DFT results

DFT (PBEsol) run on Ag₂Au₄Ca (I4/mmm, tetragonal) finished: formation energy = -0.3 eV per atom
HSE06 hybrid DFT run on CoCuF₆Rh (Pc, monoclinic) finished: sizes of the largest moments within atomic spheres (Co) = 2.63 μB, sizes of the largest moments within atomic spheres (Cu) = 0.79 μB, sizes of the largest moments within atomic spheres (Rh) = 0.70 μB
r2SCAN meta-GGA run on HfIr (P2₁/m, monoclinic) finished: unscreened plasma energy of free electrons = 4.91 eV, least unscreened plasma energy over polarisations = 3.85 eV, lowest plasmon = 16.03 eV, sunlight absorbed by an opaque piece = 44 %, daylight through a 10 nm film = 25 %, width of hyperbolic range = 0.00 eV
r²SCAN+U run on AcCdCr2O8 (I-4m2) finished: electron mass (in the ab plane) = 2.2 m_e, electron mass (along c) = 2.5 m_e
r²SCAN+rVV10 and r²SCAN run on CdGaSSb (R3m, rhombohedral) finished: mean longitudinal polar phonon = 32 meV
HSE12s run on BaO₆PbRuSr (F-43m, cubic) (remark: not the ground state) finished: net magnetic moment = 0.3 μB per atom
r2SCAN meta-GGA run on BaMgPdAg (R3m) finished: colour CIELAB (L*) = 80, colour CIELAB (a*) = 4, colour CIELAB (b*) = 8, colour CIELAB (C*) = 9
r2SCAN meta-GGA run on Al₂NiPd₅ (Pbam, orthorhombic) finished: net magnetic moment = 0.1 μB per atom
r²SCAN with HSE06 band edges run on NbNi₃/c-BN (110) stack (remark: this method failed its lab check) finished: electron barrier = 2.93 eV, hole barrier = 2.85 eV
r2SCAN meta-GGA run on AgF₆Pu (R-3, rhombohedral), V_Pu⁰, Pu-rich chemical potentials finished: unrelaxed formation energy = 22.54 eV
r²SCAN+rVV10 run on BaMgS₂ (P4/nmm, tetragonal) finished: mean electron effective mass = 0.46 electron masses
r2SCAN meta-GGA run on Sc8Ag4Ga3Sn (P4/mmm), (101) surface finished: surface energy = 1.2 J/m²
r2SCAN meta-GGA run on C₁₄Cs₂Ni₃Te₄ (P6/m, hexagonal) finished: formation energy = -0.2 eV per atom
r²SCAN+U and HSE06 run on barium monoferrite (Cmc2₁, orthorhombic) finished: electronic permittivity = 3.91, ionic permittivity = 7.16, refractive index = 1.98, birefringence = 0.075, reflectance below the gap = 0.108, electronic polarisability = 12.8 Å³ per formula unit
r²SCAN with HSE06 band edges run on N₂SeZr₂ (P6₃/mmc, hexagonal), As_Se finished: transition level above valence band (+1/0) = 0.03 eV, transition level below conduction band (+1/0) = 1.13 eV, transition level above valence band (0/-1) = 0.43 eV, transition level below conduction band (0/-1) = 0.73 eV
HSE06 with r²SCAN's spin-orbit shift run on hafnium disulfide/Mo₀.₂₅W₀.₇₅Se₂ van der Waals heterostructure finished: calculated lower sheet's gap = 1.74 eV, calculated upper sheet's gap = 2.01 eV
mBEEF run on AsPt₈S₁₂Se₁₁Zr₄ (P3m1, trigonal) finished: density of states within about 0.4 eV of the Fermi level = 0.120 states/eV per atom
r²SCAN+rVV10 run on CuRh₂Sn₂ (Pmma, orthorhombic) finished: plasma frequency along a = 3.82 eV, plasma frequency along b = 6.00 eV, plasma frequency along c = 3.43 eV, highest plasma frequency of any direction = 6.00 eV
r2SCAN meta-GGA run on zinc hydride (I-42d, tetragonal) finished: density = 3.11 g/cm³, energy above competing phases = 65 meV/atom, cohesive energy = 1.98 eV/atom
r2SCAN meta-GGA run on Li2Sc2Pd2PbSn (P-4m2) finished: distance to the next valence band = 0.09 eV
r2SCAN meta-GGA run on AgLuSn (P-62m, hexagonal), (10-10) slab, top layer AgLuSn, then Ag finished: work function = 3.7 eV
r²SCAN+rVV10 run on AlGaN₂ (100) on top of titanium aluminide (101) (remark: this method missed its lab check) finished: static permittivity of the film's bulk crystal along the normal = 8.63, electronic permittivity of the film's bulk crystal along the normal = 4.74
DFT (PBEsol) run on Zr4AuIn3 (P4/mmm), (110) surface, 4.4 Å film finished: surface energy = 1.5 J/m²
r²SCAN+rVV10 run on 2H-molybdenum diselenide finished: shear modulus = 27.2 GPa, Young's modulus = 68.6 GPa, Poisson ratio = 0.26, density = 6.72 g/cm³, hydrostatic bulk modulus = 33.4 GPa, universal anisotropy index = 7.9 [measured: density = 6.9806 g/cm³ (hexagonal, single crystal), bulk modulus = 45.7 GPa]